1. Hf2Ba3O7 (space group I4/mmm, #139), F at the O position (FO), at (0, 0, 0.31), Wyckoff 4e, for the growth condition that minimizes the defect's E_f: r2SCAN with HSE06 band edges defect formation enthalpy with the Fermi energy at midgap -1.00 eV
2. AlIn3As4 (space group P-43m, #215), interstitial H atom (H_i), in the growth regime where the defect forms most readily: r2SCAN+rVV10 with HSE06 band edges defect formation enthalpy with the Fermi energy at midgap 1.69 eV
3. HfZrO4 (HZO) (space group P-1, #2), vacancy on the O sublattice (VO), 2i site, fractional coordinates 0.43, 0.17, 0.34, growth regime where this defect forms most readily: r2SCAN with HSE06 band edges (remark: further charges may be stable) defect formation enthalpy with the Fermi energy at midgap -0.92 eV
4. red zinc diphosphide, Si at the P position (SiP), 8b site (0.18, 0.7, 0.44), under growth conditions most favorable to the defect: r2SCAN with HSE06 band edges (remark: further charges may be stable) defect formation enthalpy with the Fermi energy at midgap 1.40 eV